First-principles data

## SiGe<sub>5</sub>P<sub>6</sub> in Cm
r2SCAN+D3(BJ) results
density of states within about 0.4 eV of the Fermi level: 0.037 states/eV per atom

## Dy<sub>3</sub>GaS<sub>6</sub> in Cmc2<sub>1</sub>
r²SCAN results
shear modulus: 33.7 GPa
Young's modulus: 87.4 GPa
Poisson ratio: 0.30
density: 5.47 g/cm³
hydrostatic bulk modulus: 71.0 GPa
universal anisotropy index: 0.45
experimental value: density 5.58 g/cm³ (orthorhombic, X-ray density)

## Ge3Se5O in P1
HSE results
density: 4.513 g/cm³
mean distance to the nearest neighbour: 2.174 Å
lattice constant a: 6.001 Å
lattice constant b: 6.173 Å
lattice constant c: 7.149 Å
mean distance from O to its 2 nearest neighbours: 1.775 Å

## FeCoPd<sub>4</sub>Ni<sub>10</sub> in C2/m, +1% uniaxial strain along [010]
BEEF-vdW results
density of states within about 0.4 eV of the Fermi level: 1.230 states/eV per atom
spin polarisation near the Fermi level: -57.90 %
largest spin moment on one atom: 2.752 μB

## L12 Fe<sub>3</sub>Ga in Pm-3m
HSE03 results
remark: without LO-TO splitting
highest zone-center phonon: 285 cm-1

## Ba<sub>7</sub>TeSe<sub>5</sub> in Cmcm, (010) slab, terminated by 2 Ba, with 2 Se beneath and, on the other side, terminated by 2 Ba, with 2 Ba and Te beneath
r2SCAN+rVV10 results
mean surface energy: 0.80 J/m²
mean tensile surface stress averaged over directions: -0.4 N/m

## YVPt<sub>6</sub> in P4/mmm
r²SCAN results
nearest neighbours (Pt–Pt): 2.74 Å
nearest neighbours (V–Pt): 2.74 Å
nearest neighbours (Y–Pt): 2.82 Å

## K<sub>2</sub>AcPuO<sub>6</sub> in P2<sub>1</sub>/c
r²SCAN results
energy above hull: 0.0 meV/atom
cohesive energy: 5.22 eV/atom
density: 6.25 g/cm³
formation energy with spin-orbit coupling: -2.737 eV/atom

## Sr<sub>4</sub>Bi<sub>2</sub>Se in I4/mmm
r²SCAN results
lowest optical phonon at the zone centre (negative if imaginary): -28.22 cm⁻¹

## SrCaCuGeSi<sub>2</sub> in Fmmm, (010) slab, terminated by half a layer of SrCa, with CuGeSi<sub>2</sub> beneath
r²SCAN results
tensile surface stress averaged over directions: -0.3 N/m

## Zr2AuN in Cmcm, #63
r²SCAN results
electrons per atom (filled shells, Zr 4d): 2.8
band centre from the Fermi level (filled shells, Zr 4d): -2.82 eV
electrons per atom (filled shells, Au 5d): 9.5
band centre from the Fermi level (filled shells, Au 5d): -4.97 eV
electrons per atom (filled shells, N 2p): 4.1
band centre from the Fermi level (filled shells, N 2p): -5.11 eV

## MnSiO<sub>3</sub> in R-3, +1.6% biaxial strain in the (0001) plane, other dimensions held
HSE06+BSE results
binding energy of the lowest direct exciton: 1.118 eV
energy of the lowest bright exciton: 4.066 eV
refractive index at 589 nm with excitons: 1.884
experimental value: unstrained MnSiO3 (rhodonite, P-1): refractive index 1.733 (at 589 nm)